DFT results

- zinc-blende ZnS (F-43m), Zn vacancy defect: DFT-HSE06 metastable (0/-1) acceptor level above the valence band 1.00 eV, metastable (0/-1) acceptor level below the conduction band 2.38 eV, metastable (-1/-2) double acceptor level above the valence band 0.87 eV, metastable (-1/-2) double acceptor level below the conduction band 2.50 eV
- GaAlPSb (P3m1): DFT (LDA) lowest zone-center optical phonon frequency (negative if imaginary) 53.91 cm-1
- ordered Cd0.5Hg0.5S (P21/m): GLLB-SC direction-averaged hole mass mh (harmonic mean) 0.362 mₑ
- TbPt2Sn (P63/mmc), (10-10) slab, terminated by 2 Sn, with TbPt2 beneath: DFT-r2SCAN workfunction 4.41 eV
- P63/mmc Ti(10-10) on R-3 NaBiO3(0001): r2SCAN+rVV10 (remark: this method failed a lab check: work of separation) work of separation W_sep 7.59 J/m^2
- amorphous Sn71In20Ga9 oxide: r2SCAN+rVV10 (remark: a learned potential made the glass) harmonic lattice specific heat CV at 100 K 0.158 J g⁻¹ K⁻¹, harmonic lattice specific heat CV at 150 K 0.236 J g⁻¹ K⁻¹, harmonic lattice specific heat CV at 200 K 0.297 J g⁻¹ K⁻¹, harmonic lattice specific heat CV at 250 K 0.343 J g⁻¹ K⁻¹, harmonic lattice specific heat CV at 300 K 0.377 J g⁻¹ K⁻¹, harmonic lattice specific heat CV at 400 K 0.420 J g⁻¹ K⁻¹
- InP, P-on-In antisite defect: DD-RSH-CAM spectral width of the emission at T = 300 K (h⁺ capture, initial q = +1) 0.32 eV
- alpha-CsReO4 (I41/amd), (001) slab, 14.7-Å-thick slab: DFT-PBEsol CBM depth below vacuum 3.39 eV
- FeB (P-6m2), +0.75% equibiaxial strain in (11-20): DFT-HSE06 lowest zone-center optical phonon frequency (negative if imaginary) 550.6 cm-1
- Na2Ce2Br7 (Imm2): DFT-HSE06 calculated energy band gap 0.83 eV
- PuGa3 (Pm-3m): PET-OMat-S (machine-learned potential) mean atomic volume 19.6 Å^3/atom
- TiNiGe (Pnma): HSE06 + spin-orbit coupling S_undoped(300 K) -33 μV/K, S_undoped(600 K) -24 μV/K, S_undoped(900 K) -22 μV/K
- RbLiPu2Br8 (P2/m): r2SCAN+rVV10 mean atomic volume 34.6 Å^3/atom
- Na8Sb2S (C2/m): r2SCAN+rVV10 n-type DOS effective mass 0.15 mₑ, effective conduction band density of states (300 K) 1.5e+18 cm⁻³, ΔE to next CB 1.31 eV, mh* 0.75 mₑ, hole density-of-states effective mass 1.5 mₑ, VB effective density of states at 300 K 4.7e+19 cm⁻³
- Hf3Os2AgBi (P4/nmm): DFT-r2SCAN magnetic moment per atom 0.00 μB/atom
- RhPS4 (P-1), T/K = 300: r2SCAN+rVV10 median mean free path of heat-carrying phonons 50 nm, κ-weighted median phonon speed 3.4 km s⁻¹, median lifetime of heat-carrying phonons 12 ps
- Na2Be2PAs (P-6m2): DFT-PBEsol static k value 12.0
- CaVSeO6 (P-31c): DFT-r2SCAN Vzz at the Ca nucleus -1.14 ×10²¹ V/m², Ca-site field-gradient asymmetry parameter 0.17, magnitude of the Ca quadrupole coupling constant 1.13 MHz, highest zero-field quadrupole resonance frequency of the Ca nuclei 0.240 MHz, Vzz at the V nucleus -7.45 ×10²¹ V/m², V-site field-gradient asymmetry parameter 0.39
- SrSn(PO4)2 (C2/c), O vacancy defect, Wyckoff site 8f, x = 0.05, y = 0.28, z = 0.1: r2SCAN with HSE06 band edges (remark: further charges may be stable) ZPL energy for hole capture by the +1 charge state 3.33 eV
- Ag3PbCl8 (Cm): r2SCAN+rVV10 magnetic moment per atom 0.18 μB/atom
- Ca2Rh4InSn3 (P-4m2): DFT-r2SCAN stiffness matrix element C11 129 GPa, stiffness matrix element C12 78.0 GPa, stiffness matrix element C13 97.5 GPa, stiffness matrix element C33 142 GPa, stiffness matrix element C44 21.3 GPa, stiffness matrix element C66 38.2 GPa
- V2Te9 (C2/c): r2SCAN+rVV10 magnetic moment per atom 0.00 μB/atom
- Rb3Pr3P4S16 (P-1), N on the S site, 2i position, fractional coordinates 0.45, 0.1, 0.38: r2SCAN+rVV10 with HSE06 band edges (remark: further charges may be stable) ZPL position for electron capture by a center of charge 0 2.34 eV, E_rel (e⁻ capture at q = 0) 0.90 eV, mean phonon energy ħω for electron capture at q = 0 40 meV, lower bound on the Huang–Rhys factor S for electron capture in charge state 0 22.4, classical barrier for electron capture by multiphonon emission at a center of charge 0 0.58 eV, photoluminescence peak energy for radiative recombination of a conduction-band electron with the defect in charge state 0 1.44 eV
- zircon-type HfSiO4, (100) slab: r2SCAN+rVV10 surface EA (semi-local DFT) 2.31 eV, E_vac − E_VBM (semilocal DFT) 8.35 eV
- MgSi2O5 (C2/c), (111) slab: DFT-r2SCAN surface energy 1.03 J/m^2
- CuSnIrS4 (Imma): DFT-HSE06 ε∞ 8.66, real part of the refractive index 2.94, optical anisotropy Δn 0.171, optical reflectivity at photon energies below Eg 0.243, clamped-ion polarisability 22.6 Å³ per formula unit
- cristobalite-like GeSe2 (I-42d): HSE06+D3 mean atomic volume 25.5 Å^3/atom
- Ni(111)/La2SiO5(−101) stack: r2SCAN+rVV10 (remark: this method failed a lab check: a work of adhesion's change between two substrates) work of separation W_sep 1.18 J/m^2, work of adhesion (limited to the metal's work of cohesion) 1.18 J/m^2, angle of contact 122 deg
- La3AlCrS7 (P21), (100) slab, La-terminated, with LaS2 beneath, from the bulk band edges: DFT-r2SCAN CBM depth below vacuum 2.29 eV
- SnV2(P2O7)2 (P1): r2SCAN+U magnetisation μ0M 0.18 T
- BaAg2SiS4 (I222): DFT-r2SCAN maximum polar-mode LO frequency ωLO 536 cm-1
- hexagonal ZrB2(0001)/cubic Al(111) interface: r2SCAN+rVV10 work of separation W_sep 3.56 J/m^2, smallest cross-interface atomic separation 2.75 angstrom, work function difference (film minus the substrate) 0.576 eV